Compound	Symmetry	Theory	Result
ferrous orthosilicate	R-3	r2SCAN+U	unit-cell volume (hexagonal axes) 421.3 Å³; number of formula units Z 6
K3LuF6	Ia-3	r2SCAN+rVV10	unit-cell volume (Z = 8) 1532 Å³; volume per atom 19.15 Å³
magnesium silicide	P-62m	r²SCAN	unit-cell volume (Z = 3) 174.2 Å³; volume per atom 19.36 Å³
Cd6SeSTe4	P3	r²SCAN	unit-cell volume (Z = 1) 388.5 Å³
Pt2Ag	I4/mmm	GGA-PBEsol	unit-cell volume (6 atoms) 92.97 Å³; volume per atom 15.50 Å³
CoAu5In2Bi2	P3m1	GGA-PBEsol	unit-cell volume 212.4 Å³; number of atoms in the cell 10
NaBeAs	P4/nmm	PET-OMat-S+D3(BJ) (machine-learned potential)	unit-cell volume (Z = 2) 98.92 Å³
niobium arsenide	I41md	r²SCAN	unit-cell volume (Z = 4) 140.7 Å³
Y3NbO7	Cmcm	SevenNet-0 (machine-learned potential)	unit-cell volume (44 atoms) 593.0 Å³
cubic Laves phase YbCo2	-	SevenNet-0 (machine-learned potential)	unit-cell volume (Z = 8) 359.7 Å³; volume per atom 14.99 Å³
MnCdCl2	C2/m	r²SCAN	unit-cell volume (Z = 2) 218.1 Å³
Zr3W	Immm	r²SCAN	unit-cell volume 169.4 Å³; number of formula units Z 2; volume per atom 21.17 Å³
TlTaS3	Pnma	r²SCAN	unit-cell volume 475.1 Å³; number of formula units Z 4
Al2PAs	P3m1	CHGNet 0.3.0+D3(BJ) (machine-learned potential)	unit-cell volume 255.8 Å³; number of atoms in the cell 12
NbRu2RhAl2	P4mm	PET-OMat-S (machine-learned potential)	unit-cell volume 87.06 Å³; number of formula units Z 1; volume per atom 14.51 Å³
Fe3As	Pm-3n	optB88-vdW	unit-cell volume (Z = 2) 98.06 Å³; volume per atom 12.26 Å³